First-principles data

According to HSE06, ZrPtNi3Pd (Cm) (Cm order with 33% unlike pairs) (remark: doubtful: it includes the strain energy of another functional's geometry) has a configurational energy (R3m ordering taken as zero) of 11.15 meV/atom.